Simulation summary

When Heusler Rh₂MnGe in Fm3̄m, No. 225 is calculated with r2SCAN, the maximum magnetic moment on an individual atom is 3.88 μB, the magnetization is 1.06 T, the magnitude of the spin polarisation P at the Fermi energy is 85 % and the energy of the lowest non-ferromagnetic order relative to the ferromagnetic state is 152 meV per magnetic atom. Experiment gives it a saturation moment per atom of 1.07 μB (L21, spontaneous magnetisation at 4.2 or 5 K).

When Mn3PdF8 in Cmmm is calculated with r2SCAN+U, the maximum magnetic moment on an individual atom is 4.27 μB, the magnetization is 0.22 T and the energy of the lowest non-ferromagnetic order relative to the ferromagnetic state is -51 meV per magnetic atom.

When Co2NiPt3 in P21/m is calculated with r2SCAN, the maximum magnetic moment on an individual atom is 2.21 μB, the magnetization is 0.92 T, the magnitude of the spin polarisation P at the Fermi energy is 65 % and the energy of the lowest non-ferromagnetic order relative to the ferromagnetic state is 27 meV per magnetic atom.

When Fe₈GaGe in P4/m, No. 83 is calculated with r2SCAN, the maximum magnetic moment on an individual atom is 2.73 μB, the magnetization is 1.98 T, the magnitude of the spin polarisation P at the Fermi energy is 48 % and the energy of the lowest non-ferromagnetic order relative to the ferromagnetic state is 148 meV per magnetic atom.

When Mg₂VO₃ in C2/m, No. 12 is calculated with r2SCAN+U, the maximum magnetic moment on an individual atom is 2.19 μB, the magnetization is 0.00 T and the energy of the lowest non-ferromagnetic order relative to the ferromagnetic state is -202 meV per magnetic atom.

We ran r2SCAN on CrTi₃N₄ in Pm3̄m, No. 221 and found that its maximum magnetic moment on an individual atom is 2.29 μB, its magnetization is 0.37 T, its magnitude of the spin polarisation P at the Fermi energy is 5 % and its energy of the lowest non-ferromagnetic order relative to the ferromagnetic state is 34 meV per magnetic atom.

We ran r2SCAN on Heusler Ir2MnAl in Fm-3m and found that its maximum magnetic moment on an individual atom is 3.77 μB, its magnetization is 0.00 T, its magnitude of the spin polarisation P at the Fermi energy is 0.00 % and its energy of the lowest non-ferromagnetic order relative to the ferromagnetic state is -31 meV per magnetic atom.

When Ti₅NiN in P4/nmm, No. 129 is calculated with r2SCAN (remark: the magnetic order is undecided), the maximum magnetic moment on an individual atom is 0.27 μB, the magnetization is 0.00 T, the magnitude of the spin polarisation P at the Fermi energy is 0.00 % and the energy of the lowest non-ferromagnetic order relative to the ferromagnetic state is -1 meV per magnetic atom.